compound & space group & functional & calculated direct gap E_g,dir with spin-orbit coupling included [eV] \\
\hline
triclinic Sr7V4Te12O41 & P-1 & r2SCAN meta-GGA & 3.01 \\